First-principles data

Q: What does HSE give for a pair made of interstitial O and an As substitutional on Si (Oᵢ–As_Si) in low quartz (silica)?
A: The association energy (isolated defects minus complex) for Fermi level at the valence band maximum is -1.02 eV, the association energy (isolated defects minus complex) for Fermi level in the middle of the gap is 2.74 eV and the association energy (isolated defects minus complex) for neutral defects is 2.27 eV.

Task: estimate the HSE result for cadmium silicon arsenide (I4̄2d, no. 122) (on the lattice of ZnSiAs2).
Answer: theoretical band-gap energy 1.92 eV
Experiment gives unstrained CdSiAs2 (chalcopyrite, I-42d) a band gap of 1.55 eV.